DFT (r2SCAN) predicts that Nb₂ZrBa₃O₉ (P3̄m1, #164) has a mean phonon frequency of 295 cm-1, a Debye temperature of the mean phonon frequency of 566 K, a widest phonon gap of 61 cm-1, a zero point energy of 54.9 meV/atom and an isochoric specific heat at 298 K of 0.371 J/(g K).
DFT (r2SCAN) gives rubidium sesquioxide (P1, #1) a mean phonon frequency of 194 cm-1, a Debye temperature of the mean phonon frequency of 373 K, a widest phonon gap of 548 cm-1, a zero point energy of 36.2 meV/atom and an isochoric specific heat at 298 K of 0.511 J/(g K).